DFT results

Formula	Symmetry	Method	Result
hexagonal Lu3Y2Ge3	P63/mcm	r2SCAN	cell volume V 381.6 Å³; number of atoms in the cell 16; volume per atom 23.85 Å³
rhombohedral AgReBr6	R-3	r2SCAN+rVV10	cell volume V (hexagonal axes, 24 atoms) 640.8 Å³
orthorhombic Nb5Pd	Cmmm	optPBE-vdW	cell volume V 211.8 Å³; number of formula units Z 2
rhombohedral NaLiBa2F6	R-3	r2SCAN	cell volume V (hexagonal axes) 415.5 Å³; number of formula units Z 3
hexagonal nickel selenide	-	PBE	cell volume V (4 atoms) 61.99 Å³
tetragonal ScHfZn4	P4/mmm	AM05	cell volume V 97.55 Å³; number of formula units Z 1
trigonal NiPt	P3m1	PET-OMat-S (machine-learned potential)	cell volume V (6 atoms) 80.99 Å³; volume per atom 13.50 Å³
tetragonal lead iodide (PbI2)	I41/amd	PBE	cell volume V 595.7 Å³; number of atoms in the cell 12
D022 niobium trialuminide	-	PET-MAD-S 1.6 (machine-learned potential)	cell volume V 126.1 Å³; number of atoms in the cell 8
orthorhombic Hg3Au2Ir3Te6	Cmcm	r2SCAN	cell volume V (Z = 4) 1399 Å³
Mg3Te2S	Cc	r2SCAN	cell volume V (Z = 4) 710.1 Å³
EuRhIn2	Cmcm	r2SCAN	cell volume V 365.8 Å³; number of formula units Z 4; volume per atom 22.86 Å³
defect chalcopyrite HgGa2Se4	I-4	B3LYP	cell volume V (14 atoms) 392.6 Å³
rhombohedral CsLuCl4	R-3m	PBEsol	cell volume V (hexagonal axes, Z = 3) 529.8 Å³; volume per atom 29.44 Å³
tetragonal CaNd2Te4	I-42d	r2SCAN+rVV10	cell volume V (Z = 4) 865.8 Å³
monoclinic BaBiSe3	C2/m	r2SCAN+rVV10	cell volume V (Z = 4) 672.2 Å³